DFT results

r²SCAN with HSE06 band edges predicts that interstitial O in Bi2MgO4 in C2/m has an E(0/1-) - E_VBM of 1.28 eV, an E_CBM - E(0/1-) of 1.95 eV, an E(1-/2-) - E_VBM of 1.41 eV and an E_CBM - E(1-/2-) of 1.82 eV.

PBE0 gives C on Al's site next to a vacancy of Al in α-Al2O3 in R-3c (remark: C_Al–v_Al(-3) may not be converged) an E(2-/3-) - E_VBM of 6.57 eV.

HSE gives interstitial O in Ba5Ta4O15 in P-3m1 (remark: further charges may be stable) an E(4+/3+) - E_VBM of 0.01 eV, an E_CBM - E(4+/3+) of 4.52 eV, an E(3+/2+) - E_VBM of 0.48 eV, an E_CBM - E(3+/2+) of 4.05 eV, an E(2+/0) - E_VBM of 1.11 eV and an E_CBM - E(2+/0) of 3.42 eV.

HSE predicts that H in an interstitial position in monoclinic AlV₃O₉ (aluminum vanadium oxide) in C2/c, No. 15 has an E(1+/0) - E_VBM of 2.48 eV and an E_CBM - E(1+/0) of 1.41 eV.

HSE gives interstitial Nb in monoclinic AlNbO4 in C2/m an E(2+/1+) - E_VBM of 3.78 eV, an E_CBM - E(2+/1+) of 1.33 eV, an E(1+/0) - E_VBM of 4.25 eV, an E_CBM - E(1+/0) of 0.86 eV, an E(0/1-) - E_VBM of 4.55 eV and an E_CBM - E(0/1-) of 0.56 eV.

r²SCAN+rVV10 with HSE06 band edges predicts that a Na self-interstitial in rhombohedral NaDySe₂ (sodium dysprosium selenide) in R3̄m, No. 166 (remark: 4f levels left out) has an E(1+/0) - E_VBM of 2.58 eV and an E_CBM - E(1+/0) of 0.04 eV.

DD-RSH-CAM gives H in an interstitial position in monoclinic Ba₂Sn₃O₈ (barium tin oxide) in C2/m, No. 12 (remark: further charges may be stable) an E(1+/1-) - E_VBM of 5.11 eV and an E_CBM - E(1+/1-) of 0.41 eV.

r²SCAN predicts that interstitial Na in amorphous Hf2Si2O5N2 (mean over sites) (remark: the same calculation in HSE06 failed its lab check in oxides; a learned potential made the glass) has an E(1+/0) - E_VBM of 2.91 eV.

r²SCAN+rVV10 with HSE06 band edges gives O on Te's site in BiSiTe3 in P-31m (remark: further charges may be stable) an E(0/2-) - E_VBM of 0.81 eV and an E_CBM - E(0/2-) of 0.37 eV.

DD-RSH-CAM predicts that a C-on-O substitution in orthorhombic SnO (tin oxide) in Pmn2₁, No. 31 (remark: further charges may be stable) has an E(1+/1-) - E_VBM of 1.01 eV, an E_CBM - E(1+/1-) of 1.40 eV, an E(1-/2-) - E_VBM of 1.67 eV and an E_CBM - E(1-/2-) of 0.74 eV.

DD-RSH-CAM gives a N-on-O substitution in hexagonal Tb₃WO₆(BO₃) in P6₃, No. 173 (crystallographic site 6c, frac. coords. [0.13, 0.62, 0.22]) (remark: further charges may be stable; 4f levels left out) an E(3+/2+) - E_VBM of 1.27 eV, an E_CBM - E(3+/2+) of 4.91 eV, an E(2+/1-) - E_VBM of 2.91 eV and an E_CBM - E(2+/1-) of 3.27 eV.

HSE predicts that a Ge-on-P substitution in monoclinic Ca₃Si₈P₁₄ in P2₁/c, No. 14 (4e site (0.42, 0.68, 0.72)) has an E(0/1-) - E_VBM of 0.05 eV and an E_CBM - E(0/1-) of 1.48 eV.

HSE predicts that a Sn-site vacancy in cubic Cu₆SnWSe₈ (copper tin tungsten selenide) in F4̄3m, No. 216 has an E(2+/1+) - E_VBM of 0.46 eV and an E_CBM - E(2+/1+) of 0.59 eV.

DD-RSH-CAM gives N on O's site in Bi2WO4(TeO3)2 in C2/c (site 8f at 0.22 -0.0 0.45) an E(3+/2+) - E_VBM of 0.86 eV and an E_CBM - E(3+/2+) of 3.72 eV.

HSE predicts that an O-site vacancy in tetragonal DyNbO₄ (dysprosium niobium oxide) in I4₁/a, No. 88 (remark: further charges may be stable; 4f levels left out) has an E(2+/1+) - E_VBM of 3.27 eV, an E_CBM - E(2+/1+) of 2.19 eV, an E(1+/0) - E_VBM of 4.07 eV and an E_CBM - E(1+/0) of 1.39 eV.

r²SCAN with HSE06 band edges gives a Si-site vacancy in monoclinic Y₂Si₂O₇ in P2₁/m, No. 11 (2e site (0.15, 0.25, 0.57)) an E(1+/0) - E_VBM of 2.35 eV, an E_CBM - E(1+/0) of 4.73 eV, an E(0/2-) - E_VBM of 3.03 eV, an E_CBM - E(0/2-) of 4.04 eV, an E(2-/4-) - E_VBM of 3.82 eV and an E_CBM - E(2-/4-) of 3.25 eV.